Calculated properties

černýite (Cu2CdSnS4), uniaxially strained by +1% along [110] / r2SCAN / energy relative to the unstrained cell 0.457 meV/atom / uniaxial stress, positive in tension 0.757 GPa
monoclinic CuNbO3 (space group P21/c), CB electrons / r2SCAN with spin–orbit coupling (remark: The undoped crystal's own electrons and holes change the coefficient by 10 μV/K or more up to 10¹⁸ per cm³ at 600 K and up to 10¹⁹ at 900 K, and the second set's often at heavier doping and lower temperature too. Those values hang on the gap, and on giving electrons and holes the same relaxation time. r2SCAN usually makes a gap too narrow. HSE06 gives these bands a gap of 1.80 eV) / Seebeck coefficient at 900 K (doping 1e+18 per cm³) -446 μV/K / Seebeck coefficient at 900 K (doping 1e+19 per cm³) -494 μV/K / Seebeck coefficient at 900 K (doping 1e+20 per cm³) -358 μV/K / Seebeck coefficient at 900 K (doping 1e+21 per cm³) -181 μV/K
cubic TaFe4Cu (space group F-43m) / r2SCAN / wavelength (dip in reflectance) 420 nm / reflectance (dip in reflectance) 49 %
hexagonal CsNpTe2 (space group P63/mmc) / r2SCAN+rVV10 / magnetisation 0.28 T
α-EuB3O6 / r2SCAN (remark: elastically unstable) / density 4.64 g/cm³
tetragonal ordered Sn0.125Si0.875 (space group I-42m), (001) biaxial strain, ε = -1% / LMBJ / calculated smallest direct gap 1.236 eV
rhombohedral Mn2CrVSe6 (space group R3) / r2SCAN / states at the Fermi level per eV per atom of its element (Mn 3d) 0.17 / states at the Fermi level per eV per atom of its element (Cr 3d) 0.16 / states at the Fermi level per eV per atom of its element (V 3d) 1.37 / states at the Fermi level per eV per atom of its element (Se 4p) 0.32
NiRe2O8 (space group P-3m1) / rVV10 / lowest optical phonon at the zone centre (negative if imaginary) -36.14 cm⁻¹
triclinic Sc7V9O24 (space group P1) / r2SCAN+U / elastic constant (C45) 7.4 GPa / elastic constant (C46) -1.5 GPa / elastic constant (C56) 2.1 GPa
AgNbO3/KxNa1−xTaO3 (x = 0.5) interface, strained to AgNbO3 (001) / a dielectric-dependent hybrid with spin–orbit coupling / hole barrier from the first layer into the second 0.999 eV / calculated first layer's gap 2.263 eV / calculated second layer's gap 3.977 eV
CaZn2SO6 (space group R-3) / GAM / mean electronic relative permittivity 3.517 / long-wavelength refractive index (mean over directions) 1.875 / birefringence (extraordinary less ordinary index) -0.136
a-Te80Si20 / r2SCAN+rVV10 (remark: a learned potential made the glass; this method failed its lab check; its conductivities tend to be low) / Allen-Feldman thermal conductivity at 300 K 0.112 W/(m K) / thermal diffusivity at 300 K 0.104 mm²/s
Mg3Ti electrode on a-HfO2 / r2SCAN with HSE06 band edges (remark: a learned potential made the glass; doubtful) / hole barrier 4.489 eV
monoclinic Tl3Cr2PuTe6 (space group C2/m) / r2SCAN+rVV10 / volume 30.3 Å³/atom
orthorhombic CsPdAlF6 (space group Pnma) / HSE06 / calculated band gap 3.82 eV
a-Nd0.8Sc0.2O1.5/GaN interface / r2SCAN with hybrid band edges (remark: a learned potential made the glass; this method failed a lab check: barrier for electrons; 4f levels left out) / electron barrier 1.85 eV
CuAlCl4 (space group P-42c), O on Cl's site / r2SCAN with HSE06 band edges / transition level above valence band (+1/0) 0.43 eV / transition level below conduction band (+1/0) 4.06 eV / transition level above valence band (0/-1) 1.82 eV / transition level below conduction band (0/-1) 2.67 eV
monoclinic Zr2Ni (space group C2/m) / r2SCAN / unscreened plasma energy of free electrons 3.22 eV / least unscreened plasma energy over polarisations 2.65 eV / lowest plasmon 16.19 eV / plasmonic quality −ε1/ε2 at 633 nm 0.10 / sunlight absorbed by an opaque piece 39 % / daylight through a 10 nm film 18 %
orthorhombic SrAl2Se4 (space group Cccm) / r2SCAN / mean static permittivity 8.6 / mean polar phonon 28 meV / mean phonon 23 meV
ZrTiAl2 (space group P4/mmm) / r2SCAN / absorption of a small sphere in water (400 to 700 nm) 16 μm²/μm³ / absorption of a small sphere in water (700 to 1350 nm) 6.8 μm²/μm³
triclinic PaSe2BrCl (space group P-1) / r2SCAN+rVV10 / quadrupole coupling size (Cl) 8.76 MHz / highest NQR line (Cl) 5.01 MHz
Hf7ZrO16 (space group P-1), Nb on Hf's site / the study of a defect in HSE06 (with r2SCAN's lattice and size correction) / defect's acceptor level by HSE06, above the valence-band top 4.29 eV / defect's deepest level by HSE06, from the nearer band edge 2.10 eV / dopant donor level below the conduction-band bottom, by HSE06 2.10 eV
spinel MgSc2Se4, Zr_Sc / r2SCAN with HSE06 band edges / transition level above valence band (+1/0) 1.74 eV / transition level below conduction band (+1/0) 0.30 eV
triclinic C15H13NO4 (space group P-1) / r2SCAN+rVV10 / mean Bader basin volume (C) 10.0 Å³ / mean Bader basin volume (H) 4.7 Å³ / mean Bader basin volume (O) 16.5 Å³ / mean Bader basin volume (N) 14.3 Å³
monoclinic Li4CoHfO6 (space group C2) / HSE06 / calculated band gap 3.13 eV
triclinic C16H19NO (space group P-1) / r2SCAN+rVV10 shifted to the HSE06 gap / refractive index at 589 nm (at 25° from b) 1.64 / refractive index at 589 nm (at 8° from a) 1.79 / refractive index at 589 nm (at 22° from c) 2.07
monoclinic Na2CaSnTe4 (space group P2/m) / r2SCAN+rVV10 / formation energy -0.93 eV/atom
La2Pt6ZnB (space group R-3m) / r2SCAN / states at the Fermi level 0.28 per eV per atom
tetragonal KLu(C2O4)2·4H2O (space group I41/a) / r2SCAN+rVV10 / energy above hull 31 meV/atom / cohesive energy 4.95 eV/atom / density 2.79 g/cm³
orthorhombic NaTlBaO3 (space group Cmcm) / HSE06 / calculated band gap 1.73 eV
Zr3Cu2Si4 (space group C2/m) / r2SCAN / elastic constant (C11) 226 GPa / elastic constant (C12) 114 GPa / elastic constant (C13) 77.7 GPa / elastic constant (C22) 282 GPa / elastic constant (C23) 96.9 GPa / elastic constant (C33) 277 GPa
orthorhombic LaInTe2 (space group Amm2), hole carriers / r2SCAN with spin–orbit coupling (remark: The undoped crystal's own electrons and holes change the coefficient by 10 μV/K or more up to 10¹⁹ per cm³ at 600 K and up to 10²⁰ at 900 K, and the second set's often at heavier doping and lower temperature too. Those values, of which some even have their sign reversed, hang on the gap, and on giving electrons and holes the same relaxation time. r2SCAN usually makes a gap too narrow. HSE06 gives these bands a gap of 0.41 eV) / Seebeck coefficient at 300 K (doping 1e+18 per cm³) 431 μV/K / Seebeck coefficient at 300 K (doping 1e+19 per cm³) 244 μV/K / Seebeck coefficient at 300 K (doping 1e+20 per cm³) 80 μV/K / Seebeck coefficient at 300 K (doping 1e+21 per cm³) 33 μV/K